DFT results

Crystal	Symmetry	Case	Functional	Remark	Result
full-Heusler TiRu2Si	-	p-type conduction	HSE06 with spin–orbit coupling	-	peak τ-scaled power factor σS²/τ at 300 K under the constraint abs(S) ≥ 100 μV K⁻¹ 5.5 ×10¹⁰ W/(m K² s)
Ti2AgTe4	P-1	-	r2SCAN+rVV10	-	stiffness matrix element C24 -0.3 GPa; stiffness matrix element C25 0.0 GPa; stiffness matrix element C26 1.3 GPa; stiffness matrix element C34 -1.9 GPa; stiffness matrix element C35 0.4 GPa; stiffness matrix element C36 -0.8 GPa
VMgLiF6	P42nm	-	r2SCAN+U	-	zz component of the Li electric-field-gradient tensor in its principal axis system -0.054 ×10²¹ V/m²; Li quadrupolar asymmetry parameter ηQ 0.54; modulus of the lithium nuclear quadrupole coupling e²Qq/h 0.052 MHz; highest pure quadrupole resonance frequency of lithium 0.027 MHz; zz component of the Mg electric-field-gradient tensor in its principal axis system 0.69 ×10²¹ V/m²; Mg quadrupolar asymmetry parameter ηQ 0.18
CrInSbO6	P42nm	-	r2SCAN+U	-	K/μ 2.56; longitudinal elastic wave velocity (vl) 7.18 km/s; S-wave velocity VS 3.64 km/s; average elastic wave velocity vm 4.08 km/s; TD 542 K; minimum lattice thermal conductivity κ_min 1.6 W/m-K
Ag3HfTe4	P-43m	-	r2SCAN+rVV10	-	real part ε1 of the complex permittivity for 633 nm light 6.0; Im(ε) at 633 nm 0.36
AgBSe2	I-42d	-	r2SCAN	-	electronic dielectric constant 8.06; phonon contribution to the static permittivity 2.22; index of refraction (n) 2.84; birefringence 0.136; R (below Eg) 0.230; optical polarizability 12.8 Å³ per formula unit
silver(I) tellurite	P21/c	-	r2SCAN	-	B0 38 GPa
MnBaSi3O9	P-6c2	-	r2SCAN+U	-	electron DOS effective mass 18 m₀; effective DOS Nc (T = 300 K) 2e+21 per cm³; energy of the next same-spin conduction band above the lowest conduction band 0.00 eV; hole mass 3.6 m₀; hole DOS effective mass 7.9 m₀; Nv at 300 K 5.6e+20 per cm³
SnAu4Sb3	Imm2	-	r2SCAN	-	stiffness matrix element C44 13.3 GPa; stiffness matrix element C55 16.6 GPa; stiffness matrix element C66 12.7 GPa
AsSeI	P21/c	negative charge carriers (e⁻)	r2SCAN with spin–orbit coupling	-	900 K Seebeck coefficient when doped to 1e+18 carriers per cubic centimeter -691 μV/K; 900 K Seebeck coefficient when doped to 1e+19 carriers per cubic centimeter -494 μV/K; 900 K Seebeck coefficient when doped to 1e+20 carriers per cubic centimeter -299 μV/K; 900 K Seebeck coefficient when doped to 1e+21 carriers per cubic centimeter -126 μV/K
ZnCrTiP3O12	R3c	-	r2SCAN+U	-	E_above_hull 8 meV per atom; ρ_calc 3.48 g/cm³
Ga2CuLiSe4	I-42m	-	PET-OMAD-S (machine-learned potential)	-	lowest optical phonon frequency at Γ (imaginary shown as negative) 70.25 1/cm
Cs(NH3)OH	C2/m	-	r2SCAN+rVV10	-	per-atom electron population of the occupied H(1s) states 0.4; occupied H 1s band centre relative to the VBM -5.62 eV
Al4Rh2Sc5(011) slab	Pbam	-	r2SCAN	-	surface energy per unit area 1.70 J/m^2
C15 LaNi2	Fd-3m	-	r2SCAN	-	ħω_p 3.67 eV; rms band velocity at the Fermi level 4.22 ×10⁵ m/s; ρλ 15.8 ×10⁻¹⁶ Ω m²
ordered Cu3Sn0.5Ge0.5	P-6m2	tin-119 Mössbauer spectra	r2SCAN	-	Sn isomer shift relative to CaSnO3 or SnO2 1.53 mm/s; Mössbauer quadrupole splitting of tin 0.00 mm/s
AuLaTeS	R-3m	-	r2SCAN with spin–orbit coupling	The undoped crystal's own electrons and holes change the coefficient by 10 μV/K or more up to 10¹⁹ per cm³ at 300 K, up to 10²⁰ at 600 K and up to 10²⁰ at 900 K, and the second set's often at heavier doping and lower temperature too. Those values, of which some even have their sign reversed, hang on the gap, and on giving electrons and holes the same relaxation time. r2SCAN can close a real gap	intrinsic Seebeck coefficient along the a axis at 300 K -33 μV/K; intrinsic Seebeck coefficient along the a axis at 600 K -42 μV/K; intrinsic Seebeck coefficient along the a axis at 900 K -32 μV/K; thermopower S (undoped, c direction, 300 K) -9 μV/K; thermopower S (undoped, c direction, 600 K) -28 μV/K; thermopower S (undoped, c direction, 900 K) -57 μV/K
Ba2SrO3	Fddd	(102) surface, ending in half a plane of Ba2O2 over BaSrO2	r2SCAN	-	shift of the outer Ba atoms toward the vacuum, relative to the slab midplane 0.09 Å; shift of the outer O atoms toward the vacuum, relative to the slab midplane -0.28 Å
In2Pd2Mg	P-3m1	-	r2SCAN	-	electronic DOS at the Fermi energy 0.32 per eV per atom
IrY3O	Cmcm	-	r2SCAN	-	ħω_p 2.31 eV; rms band velocity at the Fermi level 2.67 ×10⁵ m/s; ρλ 27.6 ×10⁻¹⁶ Ω m²; lowest free-carrier plasma energy 1.32 eV; highest plasma frequency ωp in any direction 2.75 eV; product of bulk resistivity and mean free path (ρ0λ) along the optimal axis 20.9 ×10⁻¹⁶ Ω m²
SrPdO3	P6322	-	PBEsol	-	lowest optical phonon frequency at Γ (imaginary shown as negative) 43.15 1/cm; orientationally averaged electronic relative permittivity εr,∞ 5.147; static refractive index n(0) averaged over directions 2.269; extraordinary minus ordinary refractive index 0.694
Nb3Se4(10-10)/Sr3SnO(100) interface	-	-	r2SCAN+rVV10	-	interface separation energy 1.50 J/m^2; shortest interfacial contact distance 2.96 Å; contact potential difference Φ(Nb3Se4) − Φ(Sr3SnO) 2.04 eV
Co2TaMg	Fm-3m	-	r2SCAN with spin–orbit coupling	-	magnetocrystalline anisotropy energy per unit volume -2.19 MJ/m³; magnetic anisotropy ΔE -0.38 meV per magnetic atom
Au(100)/CaHI(001) interface	-	-	r2SCAN+rVV10	this method failed a lab check: work of separation	interface separation energy 0.44 J/m^2